Computed values

Crystal  Symmetry  System  Functional  Result
MoH₃F₃  R3m  at 4 GPa  rev-vdW-DF2  conduction-band effective mass 2.56 mₑ
LiAm5Se8  I-4  -  r2SCAN meta-GGA  Am-projected spin moment magnitude from a calculation with spin-orbit coupling 5.84 Bohr magnetons; Se-projected spin moment magnitude from a calculation with spin-orbit coupling 0.19 Bohr magnetons; total spin magnetization with SOC 29.29 μB per formula unit